When NaClF6 (space group C2/m) is calculated with DFT (r2SCAN), the E above hull is 51 meV/atom, the E_coh per atom is 2.14 eV per atom and the ρ_calc is 2.45 g/cm^3. When Sm₄RhCu₃ (space group Pmm2) is calculated with DFT (r2SCAN), the modulus of rigidity (G) is 19 GPa and the modulus of elasticity is 51 GPa. When Sr2ZnPBi (space group P21/m) is calculated with DFT (PBEsol), the lowest zone-centre optic mode frequency (negative when imaginary) is 38.41 cm^-1, the average lattice thermal conductivity at 300 K is 1.526 W m-1 K-1 and the κl,avg (300 K, no isotope scattering) is 1.534 W m-1 K-1. When the (100) surface of Co5B16 (space group Pmma) (ending in half a plane of B over B) is calculated with DFT (r2SCAN), the outward shift δz of outer B atoms with respect to mid-slab is -0.11 Å. When Fr₂PtP₂ (space group Cmcm) is calculated with r2SCAN+rVV10, the mean atomic volume is 32.6 Å³/atom. When Ta₄MnNi (space group I422) is calculated with r2SCAN with spin–orbit coupling, the μ_orb of Mn (spins ∥ a) is -0.047 μ_B and the μ_orb of Ni (spins ∥ a) is 0.017 μ_B. When La₆CSe₃S₂ (space group C2/m) is calculated with r2SCAN+rVV10, the free-carrier plasma energy without interband screening is 3.31 eV, the lowest of the three principal unscreened plasma energies is 2.90 eV, the lowest volume plasmon energy Ep is 11.66 eV, the αs (opaque sample) is 56 %, the luminous transmittance of a 10 nm thick film is 75 % and the width of the energy range where the principal components of Re ε differ in sign is 0.00 eV. When SrSn₂I₆ (space group C2/m) is calculated with r2SCAN+rVV10, the conduction-band effective mass is 0.60 m0. We ran r2SCAN+rVV10 with HSE06 band edges on F on O's site in Au2O(SeO3)2 (space group Pba2) (site 2a at 0 0 0.69, in equilibrium with the phases into which the crystal would decompose) (remark: further charges may be stable) and found that its midgap formation energy is 0.56 eV. When BaAl₁₁ (space group I4₁/amd) is calculated with DFT (r2SCAN), the reflectivity for light of wavelength 450 nm is 82 %, the reflectivity for light of wavelength 550 nm is 83 %, the reflectivity for light of wavelength 633 nm is 84 % and the reflectivity for light of wavelength 650 nm is 84 %. When V₁₄MoRu (space group P4/mmm) is calculated with DFT (r2SCAN), the V 3d orbital occupancy per atom is 4.0, the occupied V 3d band centre relative to EF is -1.42 eV, the Mo 4d orbital occupancy per atom is 5.5, the occupied Mo 4d band centre relative to EF is -2.26 eV, the Ru 4d orbital occupancy per atom is 7.3 and the occupied Ru 4d band centre relative to EF is -3.08 eV. We ran DFT (r2SCAN) on the (001) surface of SrMgGe (space group Pnma) (Sr termination above Ge, from the bulk band edges) and found that its surface electron affinity is 1.80 eV.